Simulation summary

| Compound | Space group | Functional | Remark | Result |
|---|---|---|---|---|
| MgGaBSe2STe | P1 | PET-MAD-S 1.6 (machine-learned potential) | - | unit cell volume (7 atoms) 168.4 Å³ |
| Pd2GeSi | Pmn2_1 | PET-OMat-S (machine-learned potential) | - | unit cell volume 126.7 Å³; number of formula units Z 2 |
| SnPb3Se4 | Pm-3m | r2SCAN+rVV10 | - | unit cell volume 227.6 Å³; number of formula units Z 1 |
| Zr3GeSi | Cmmm | MACE-MPA-0 (machine-learned potential) | - | cell volume V (Z = 4) 380.5 Å³; volume per atom 19.03 Å³ |
| Pd2SbTe3 | P-3m1 | rev-vdW-DF2 | - | unit cell volume 307.4 Å³; number of formula units Z 2 |
| MnS2 | Pnma | PET-OMat-S (machine-learned potential) | doubtful: it relaxed to a cell whose proportions differ from the given one's by over 8% | unit cell volume (Z = 4) 209.1 Å³ |
| PbHfSr2O6 | P4/mmm | SevenNet-l3i5+D3(BJ) (machine-learned potential) | - | conventional cell volume 146.7 Å³; number of formula units Z 1; volume per atom 14.67 Å³ |
| ZnRu2Ge | P4/mmm | PET-OMat-S (machine-learned potential) | - | unit-cell volume 55.60 Å³; number of formula units Z 1 |
| Ge5C3 | P-43m | PET-OMAD-S (machine-learned potential) | - | unit cell volume 114.6 Å³; number of formula units Z 1; volume per atom 14.32 Å³ |
| Li3Na3Sb2 | P3m1 | PBE | - | cell volume V 199.5 Å³; number of formula units Z 1 |
| AlIn2ScN4 | R-3m | OFR2 | - | unit cell volume (hexagonal axes, 24 atoms) 269.6 Å³ |
| Ga2Mo3TiC2 | P3m1 | r2SCAN | - | cell volume 105.8 Å³; number of formula units Z 1; volume per atom 13.23 Å³ |